## Ba₈In₃Ga₂ [Cmmm]
DFT-r2SCAN results
mean Bader charge (Ba): 1.04 e
mean Bader charge (In): -1.48 e
mean Bader charge (Ga): -1.95 e

## BaS₆ [Pbca]
r²SCAN+rVV10 results
distance to the next valence band: 0.00 eV

## WCo2Ni [I4/mmm]
HISS results
computed band gap: 0.00 eV

## Na₄AlNH₄ [P3m1]
r²SCAN+rVV10 results
formation energy: -0.47 eV per atom

## Ca₅MnSe₆ [C2/m], neutral Vac_Ca center (site 1 of 3), supercell of 36 atoms
PBEsol+DMFT results
largest lasting moment of a d shell in the paramagnet: 4.804 μB
largest instantaneous moment of a d shell: 4.824 μB

## CrPdP [P6̄2m]
DFT-r2SCAN results
colour CIELAB (L*): 75
colour CIELAB (a*): 0.00
colour CIELAB (b*): 1
colour CIELAB (C*): 1

## LaMg₃P₃ [R3̄]
r²SCAN shifted to the HSE06 gap results
refractive index at 589 nm (across c): 3.22
refractive index at 589 nm (along c): 3.52

## Hf₂RhAu₃ [P4mm], -1% uniaxial deformation along [110]
DFT-r2SCAN results
lowest optical phonon at the zone centre (negative if imaginary): 67.94 cm⁻¹

## V₃AsTe₃ [P6₃/m], 600 K
DFT-r2SCAN results
lattice thermal conductivity (a): 1.6 W/(m K)
lattice thermal conductivity (b): 1.6 W/(m K)
lattice thermal conductivity (c): 2.8 W/(m K)

## Sc2RhCoGa4 [Amm2]
MACE-MPA-0 (machine-learned potential) results
volume: 16.1 Å³ per atom

## RbCuHgSe₂ [P2/c]
r²SCAN+rVV10 results
electrons per atom (filled shells, Rb 4p): 6.0
band centre from the valence band top (filled shells, Rb 4p): -11.14 eV
electrons per atom (filled shells, Cu 3d): 9.8
band centre from the valence band top (filled shells, Cu 3d): -1.66 eV
electrons per atom (filled shells, Hg 5d): 10
band centre from the valence band top (filled shells, Hg 5d): -6.85 eV

## copper germanium selenide [Cmc2₁], under biaxial strain of -1.5% in the (010) plane, other dimensions fixed
N12-SX results
computed smallest direct gap: 0.997 eV
experimental value: unstrained Cu2GeSe3 (Imm2): band gap 0.78 eV (direct)

## InSnBi2 [P4/mmm]
r²SCAN+rVV10 results
states at Fermi level with spin-orbit coupling: 0.52 per eV per atom

## Ba₃MnSn₂O₉ [P3̄m1]
r²SCAN+U results
electrons per atom (filled shells, Ba 5p): 5.9
band centre from the valence band top (filled shells, Ba 5p): -10.07 eV
electrons per atom (filled shells, Mn 3d): 4.8
band centre from the valence band top (filled shells, Mn 3d): -3.84 eV
electrons per atom (filled shells, Sn 5s): 0.6
band centre from the valence band top (filled shells, Sn 5s): -6.84 eV

## CuAuIn₂Te₄ [I4̄2m], 300 K
r²SCAN+rVV10 results
frequency below which heat is carried in 100 nm grains (50%): 44 cm-1
frequency below which heat is carried in 100 nm grains (90%): 74 cm-1

## Hf₀.₈₅Si₀.₁₅O₀.₉₅₉N₀.₆₉₄ glass
r²SCAN+rVV10 results
remark: a learned potential made the glass; this method failed its lab check; its conductivities tend to be low
Allen-Feldman thermal conductivity (600 K): 0.894 W/(m K)

## tetragonal Ti₅Si₄(001)/cubic LaP(100) interface
r²SCAN+rVV10 results
shortest distance across: 2.22 Å
interface dipole: 0.591 eV

## WCoAl₅ [P4/mmm]
optB88-vdW results
volume: 15.3 Å³ per atom

## Ca₂AgCu₃Sn₄ [C222], Zr_Ca center, 1/6 substitution
DFT-HSE06 results
density of states within about 0.4 eV of the Fermi level: 0.302 states/eV per atom

## Sc₅ZrZn₄ (100) surface [P4/mmm], terminated by 5 Sc over ZrZn₄ and, on the other side, terminated by ZrZn₄ over 5 Sc
DFT-r2SCAN results
mean surface energy: 1.58 J/m²
mean tensile surface stress averaged over directions: 1.6 N/m

## scandium iodide [R3̄]
r²SCAN+rVV10 results
electron density of states mass: 8.4 m_e
effective density of conduction states at 300 K: 6.1e+20 per cm³
distance to the next conduction band: 0.00 eV
hole mass: 1.1 m_e
hole density of states mass: 2.6 m_e
effective density of valence states at 300 K: 1.1e+20 per cm³

## K₂TlRuCl₆ [P1̄]
r²SCAN+rVV10 results
sizes of spin moments (with spin-orbit coupling, Ru): 0.70 μB

## trigonal iron phosphate
r²SCAN+U results
shear modulus: 18 GPa
Young's modulus: 44 GPa

## CoPdF₆ [R3̄], 300 K
r²SCAN+U results
frequency below which heat is carried in 100 nm grains (50%): 77 cm-1
frequency below which heat is carried in 100 nm grains (90%): 187 cm-1